First-principles data

We ran DFT-PBEsol on tetragonal ordered Sc0.5In0.5N [#123] (-2% equibiaxial strain in (001)) (remark: without LO-TO splitting) and found that its highest phonon wavenumber at q = 0 (without LO–TO splitting) is 482 1/cm. When tetragonal ScHfN2 [#123] (superlattice period 1 + 1) is calculated with DFT-r2SCAN, the mean atomic volume is 11.4 Å^3/atom. We ran r2SCAN+rVV10 on trigonal Ti2AsTe2 [#164] and found that its net spin moment is 0.00 μB per atom. We ran DFT-r2SCAN on rhombohedral MnPbF6 [#166] and found that its ρ_calc is 6.15 g cm⁻³, its ΔE vs. competing phases is -121 meV/atom and its cohesive energy of the solid is 4.11 eV/atom. We ran DFT-r2SCAN on orthorhombic Ni2NbZr [#51] and found that its heat of formation is -0.26 eV/atom. When B1 tantalum(IV) carbide (+1.6% (001) biaxial strain, out-of-plane dimension fixed) is calculated with MACE-MPA-0 (machine-learned potential), the lowest optical phonon frequency at Γ (imaginary shown as negative) is 384.8 1/cm. We ran DFT-PBEsol on InAl2P2As [I-4m2] and found that its orientationally averaged effective hole mass (harmonic average) is 0.240 m_0, its G_Hill is 38.76 GPa, its VRH Young's modulus is 99.21 GPa, its single-crystal elastic constant C11 is 135.6 GPa and its single-crystal elastic constant C12 is 33.09 GPa. We ran DFT-r2SCAN on rhombohedral MoScO3 [#161] and found that its ρ_calc is 5.36 g cm⁻³ and its cohesive energy of the solid is 6.39 eV/atom. When zinc blende beryllium selenide [#216] is calculated with DFT-PBEsol, the computed smallest valence-to-conduction band gap at the same k-point is 4.249 eV. Measurements on BeSe (F-43m) find a smallest direct gap of 5.5 eV (zincblende, direct gap at zone centre). When Mn2SeS [Pmmn] is calculated with r2SCAN+rVV10, the heat of formation is -1.01 eV/atom. When orthorhombic BaOCNI [#62] is calculated with r2SCAN+rVV10, the ρ_calc is 4.39 g cm⁻³, the ΔE vs. competing phases is 50 meV/atom and the cohesive energy of the solid is 5.37 eV/atom. We ran DFT-r2SCAN on monoclinic TlCrS2O8 [#12] and found that its ρ_calc is 4.38 g cm⁻³, its ΔE vs. competing phases is -30 meV/atom and its cohesive energy of the solid is 4.51 eV/atom.